Calculated properties

We ran DFT-HSE06 on FrCs3I4 in Cmmm (on the lattice of FrCs3Br4) (remark: without LO-TO splitting) and found that its highest Γ-point phonon frequency is 91 cm-1. We ran r2SCAN+rVV10 on CuPt2F12 in P-1 (remark: without LO-TO splitting) and found that its highest Γ-point phonon frequency is 679 cm-1. We ran LC-ωPBE+SOC on RbMg4Sb3 in P4/mmm (pressure: 8 GPa) (remark: without LO-TO splitting) and found that its highest Γ-point phonon frequency is 332 cm-1. We ran MACE-MPA-0 (machine-learned potential) on VFe2Rh in I4/mmm (remark: without LO-TO splitting) and found that its highest Γ-point phonon frequency is 227 cm-1. When Ti5Ge4 in Pnma is calculated with DFT-r2SCAN (remark: without LO-TO splitting), the highest Γ-point phonon frequency is 352 cm-1. We ran DFT-HSE06 on Ga2AlAsSb2 in P3m1 (+2.25% strain applied along the [0001] axis) (remark: without LO-TO splitting) and found that its highest Γ-point phonon frequency is 327 cm-1. When LaSc2Cu in P4mm (in the unit cell of LaY2Cu) is calculated with DFT-PBEsol (remark: without LO-TO splitting), the highest Γ-point phonon frequency is 166 cm-1. We ran PET-OMAD-S (machine-learned potential) on ScV5 in Cmmm (remark: without LO-TO splitting) and found that its highest Γ-point phonon frequency is 260 cm-1. When Pb3FeNb2O9 in P-3m1 is calculated with MACE-MPA-0 (machine-learned potential) (remark: without LO-TO splitting), the highest Γ-point phonon frequency is 772 cm-1. We ran DFT-r2SCAN on lead zirconate (PbZrO3) in Imma (remark: has imaginary modes; without LO-TO splitting) and found that its highest Γ-point phonon frequency is 776 cm-1. We ran DFT-r2SCAN on ZnSnP2 in P-4m2 (remark: without LO-TO splitting) and found that its highest Γ-point phonon frequency is 336 cm-1. When ordered PtSe1.5Te0.5 in P3m1 (-2% strain applied along the [1-100] axis) is calculated with r2SCAN+D3(BJ) (remark: without LO-TO splitting), the highest Γ-point phonon frequency is 225 cm-1.